First-principles data

triclinic Ni7IrAs7TeSe8 in P1, triclinic, (011) slab, without spin polarization | r2SCAN meta-GGA | surface energy 0.50 J m⁻²
tetragonal ordered Rb0.8K0.2F in I4/m, tetragonal, (001) slab, d_slab = 11.1 Å | HSE06 hybrid DFT | surface energy 0.16 J m⁻²